Simulation summary

At the PET-OMat-S (machine-learned potential) level, ordered ZrTe0.75Se0.25 (C2, No. 5) shows a lowest optical phonon frequency at Γ (imaginary shown as negative) of 88.73 1/cm. According to DFT (r2SCAN), LiAgS (Cmme) has a formation enthalpy of -0.83 eV per atom.